Calculated properties

[HSE06 with spin-orbit coupling] BaHI [P-6m2]: spin splitting at the conduction edge in HSE06 = 0.000 meV, band gap with spin-orbit coupling in HSE06 = 3.95 eV, spin splitting at the valence edge in HSE06 = 0.000 meV, Rashba coefficient of the conduction edge in HSE06 = 0.00 eV Å, Rashba coefficient of the valence edge in HSE06 = 0.00 eV Å, excess of the least direct gap over the band gap with spin-orbit coupling in HSE06 = 0.62 eV